Calculated properties

We ran r²SCAN on a (10-14) slab of KYbS<sub>2</sub> in R-3m, rhombohedral (S-terminated, with KYb beneath) and found that its shift of the outer S atoms toward the vacuum, relative to the slab midplane is 0.00 Å.